1. Y₂CaTe₄ (No. 10): r2SCAN+SOC r2SCAN band gap with spin-orbit coupling 0.62 eV
2. Al2Si2O5(OH)4 (Cc): r2SCAN+SOC r2SCAN band gap with spin-orbit coupling 5.93 eV
3. In₂RbCsBr₈ (No. 82): r2SCAN+SOC r2SCAN band gap with spin-orbit coupling 3.34 eV
4. C15H14FNO4 (Pc): r2SCAN+SOC r2SCAN band gap with spin-orbit coupling 4.25 eV
5. ZnCaSrP₂ (No. 36): r2SCAN+SOC r2SCAN band gap with spin-orbit coupling 0.60 eV
6. ScHgCsBr₆ (No. 149): r2SCAN+SOC r2SCAN band gap with spin-orbit coupling 2.45 eV
7. wurtzite InSb (P63mc): r2SCAN+SOC r2SCAN band gap with spin-orbit coupling 0.00 eV; vs observed: InSb (sphalerite, F-43m): band gap = 0.18 eV (at Γ)
8. MgS (No. 186): r2SCAN+SOC r2SCAN band gap with spin-orbit coupling 4.12 eV